Calculated properties

formula  symmetry  system  method  remark  mean density of states in a window of roughly ±0.2 eV centred on E_F [states/eV per atom]
Ag2CuIn  I-4m2  (100) surface, 8.1 Å film  PBE+D3(BJ)  doubtful  0.311